1. Sc-Nb-Al compound ScNbAl2 (P4/mmm): DFT (r2SCAN) magnitude of CQ(Nb) 35.2 MHz, highest NQR transition frequency for Nb 5.87 MHz, EFG tensor eigenvalue Vzz for Al -2.43 ×10²¹ V/m², EFG asymmetry parameter η at the Al site 0.14, magnitude of CQ(Al) 8.60 MHz, highest NQR transition frequency for Al 2.57 MHz
2. CaCoCrWSe6 (P-1): DFT (r2SCAN) E_form -0.83 eV/atom
3. lanthanum scandium vanadium oxide La2ScVO6 (P2_1/c): hybrid DFT (HSE06) magnitude of the largest V magnetic moment within atomic spheres 1.51 μ_B
4. yttrium silver indium sulfide Y3Ag4InS8 (R-3m): r2SCAN+rVV10 incompressibility 75 GPa